Calculated properties

monoclinic Mg2Y2NaAsS4 in C2/m, carriers: holes
functional: HSE06 with spin-orbit coupling where it matters, at 300 K
m*_DOS,h (HSE06): 0.98 m_0